Calculated properties

Formula  Space group  System  Method  Result  experimental value
t-hafnium oxide  -  temperature: 300  HSE06  HSE06 lattice thermal conductivity κ_lat in the c direction at 300 K from the phonon Boltzmann equation 3.76 W m⁻¹ K⁻¹  HfO2 (monoclinic, P21/c): thermal conductivity = 1.14 W/(m K)
BeB₂O₄  R-3  temperature: 300, grain: 20  HSE06  HSE06 lattice thermal conductivity κ_lat in the c direction at 300 K from the phonon Boltzmann equation 135.43 W m⁻¹ K⁻¹  -
delafossite copper gallium oxide  -  temperature: 300  HSE06  HSE06 lattice thermal conductivity κ_lat in the c direction at 300 K from the phonon Boltzmann equation 44.77 W m⁻¹ K⁻¹; increase in lattice thermal conductivity on isotopic purification at 300 K (HSE06) 1.8 %  -
Al6C3N2  R-3m  temperature: 300, grain: 20  HSE06  HSE06 lattice thermal conductivity κ_lat in the c direction at 300 K from the phonon Boltzmann equation 22.87 W m⁻¹ K⁻¹  -